Calculated properties

According to perturbation theory (r2SCAN), chalcopyrite Ga2AsP has an electronic permittivity, as AMSET was given it of 10.3.
At the perturbation theory (r2SCAN) level, BaZnS2 (space group Pnma, No. 62) shows an electronic permittivity, as AMSET was given it of 5.3.
According to perturbation theory (r2SCAN), Cd2GeTe4 (space group I-4, No. 82) (temperature: 600, bands: hse06, carriers: electrons, doping: 19) has an electronic permittivity, as AMSET was given it of 9.7.
According to perturbation theory (r2SCAN), CsGaP2 (space group P21, No. 4) (temperature: 900, bands: hse06, carriers: holes, doping: 19) has an electronic permittivity, as AMSET was given it of 6.6.
At the perturbation theory (r2SCAN) level, LaGaSe2 (space group R-3m, No. 166) (temperature: 600, bands: hse06, carriers: holes, doping: 19) shows an electronic permittivity, as AMSET was given it of 8.0.
According to perturbation theory (r2SCAN), CdSiSb2 (space group I-42d, No. 122) has an electronic permittivity, as AMSET was given it of 14.6.
According to perturbation theory (r2SCAN), Sb2Se3 (antimony selenide) (space group Pnma, No. 62) has an electronic permittivity, as AMSET was given it of 14.9.
At the perturbation theory (r2SCAN) level, SnSi2Te6 (space group C2/c, No. 15) (temperature: 600, bands: hse06, carriers: holes, doping: 19) shows an electronic permittivity, as AMSET was given it of 10.0.
At the perturbation theory (r2SCAN) level, TlBiS4 (space group P4/nbm) (temperature: 900, bands: hse06, carriers: electrons, doping: 19) shows an electronic permittivity, as AMSET was given it of 11.5.
At the perturbation theory (r2SCAN) level, Se8S (space group P2/c, No. 13) (temperature: 600, bands: hse06, carriers: electrons, doping: 19) shows an electronic permittivity, as AMSET was given it of 8.5.
According to perturbation theory (r2SCAN), YVO4 (yttrium orthovanadate) (space group I41/amd, No. 141) has an electronic permittivity, as AMSET was given it of 4.0.
At the perturbation theory (r2SCAN+U) level, karrooite (magnesium dititanate) shows an electronic permittivity, as AMSET was given it of 4.6.